Calculated properties

* LiRhSSe (space group R3m): N12 formation energy -0.63 eV/atom
* barium strontium carbide BaSr3C8 (space group C2): r2SCAN meta-GGA formation energy -0.20 eV/atom
* Sc16HfCo24Ir7 intermetallic (space group C2/m): r2SCAN meta-GGA formation energy -0.44 eV/atom
* SmCu2Si2 (space group I4/mmm): r2SCAN meta-GGA formation energy -0.65 eV/atom
* thallium lanthanum mercury telluride TlLaHgTe3 (space group Cmcm): r2SCAN+rVV10 formation energy -0.94 eV/atom
* Ca2MgI6 (space group P-31m): r2SCAN+rVV10 formation energy -1.63 eV/atom
* Tl2UGeTe4 (space group P2/m): r2SCAN+rVV10 formation energy -0.52 eV/atom
* sodium tantalum oxide NaTa3O8 (space group Ibam): r2SCAN meta-GGA formation energy -3.02 eV/atom
* Sn2C (space group Fm-3m): WC formation energy 1.33 eV/atom
* Zn5Ga4Al intermetallic (space group Pmmn): r2SCAN meta-GGA formation energy 0.08 eV/atom
* rhodium beryllium boride RhBe2B (space group Pnma): r2SCAN meta-GGA formation energy -0.37 eV/atom
* GdY3(PO4)4 (space group Cm): r2SCAN meta-GGA formation energy -3.29 eV/atom
* Mg3Sn4 intermetallic (space group R-3m): r2SCAN meta-GGA formation energy -0.01 eV/atom
* TiNbZnSn (space group Pmmm): r2SCAN meta-GGA formation energy -0.23 eV/atom
* hafnium sulfide Hf2S3 (space group R-3): r2SCAN meta-GGA formation energy -1.72 eV/atom
* tin silicide Sn3Si2 (space group R3m): N12 formation energy 0.15 eV/atom
* CuC3N7H4 (space group P-1): r2SCAN+rVV10 formation energy 0.24 eV/atom
* MgTeF6 (space group R-3): r2SCAN meta-GGA formation energy -2.73 eV/atom
* tungsten sulfoselenide (space group Pnnm): r2SCAN+D4 formation energy -0.77 eV/atom
* strontium calcium oxide SrCa3O4 (space group Pm-3m): r2SCAN+rVV10 formation energy -3.18 eV/atom
* C6H14Cl2FeNO5 (space group P-1): r2SCAN+rVV10 formation energy -0.65 eV/atom
* nickel arsenide Ni8As (space group I4/mmm): r2SCAN meta-GGA formation energy -0.04 eV/atom
* ScMo2Al (space group P4mm): r2SCAN meta-GGA formation energy -0.21 eV/atom
* Sc4AuCuAgCd (space group R-3m), superlattice with a 2 + 2 repeat: r2SCAN meta-GGA formation energy -0.44 eV/atom